DFT results

With r2SCAN, we obtain for Hf6MnAl2 in P-62m (remark: metallic, and in good metals electrons carry most of the heat) a B/G of 1.79, a longitudinal acoustic velocity of 4.08 km/s, a S-wave velocity VS of 2.31 km/s, a mean sound speed of 2.57 km/s, a Debye temperature TD of 283 K and a theoretical minimum κL of 0.66 W/(m·K).
Calculations on Co2 Mn1 Se6 in C2/m with r2SCAN+rVV10 (remark: metallic, and in good metals electrons carry most of the heat) yield a B/G of 2.68, a longitudinal acoustic velocity of 3.39 km/s, a S-wave velocity VS of 1.69 km/s, a mean sound speed of 1.90 km/s, a Debye temperature TD of 211 K and a theoretical minimum κL of 0.52 W/(m·K).